First-principles data

* Fe4CaN4 in I4/m: DFT-r2SCAN cell volume (Z = 2) 200.9 Å³
* RuNiLaBaO6 in I-4: DFT-r2SCAN cell volume 249.9 Å³, number of atoms in the cell 20
* LiCsCl2 in P4/nmm: DFT-HSE06 cell volume 231.7 Å³, number of formula units Z 2
* rhombohedral antimony telluride in R-3m: MACE-MPA-0+D3(BJ) (machine-learned potential) cell volume (hexagonal axes, Z = 3) 472.9 Å³, volume per atom 31.52 Å³
* Ag2HgSiSe4 in I-42m: PET-OMAD-S (machine-learned potential) cell volume (16 atoms) 401.7 Å³
* Zr2CoGe in P21/m: HSEsol cell volume 137.5 Å³, number of atoms in the cell 8, volume per atom 17.19 Å³
* Hf4Sb3Te5 in Pmm2: DFT-r2SCAN cell volume 309.6 Å³, number of formula units Z 1
* InZrIr2 in R-3m: DFT-r2SCAN cell volume (hexagonal axes) 419.5 Å³, number of atoms in the cell 24, volume per atom 17.48 Å³
* GaAu6Zr in C2/m: DFT-r2SCAN cell volume (16 atoms) 283.5 Å³
* ZnAgHf in P-6m2: DFT-r2SCAN cell volume 52.29 Å³, number of atoms in the cell 3
* Ir2TaMg2 in I4/mmm: DFT-r2SCAN cell volume 168.2 Å³, number of atoms in the cell 10
* AlBNP in P3m1: DFT-r2SCAN cell volume 45.79 Å³, number of atoms in the cell 4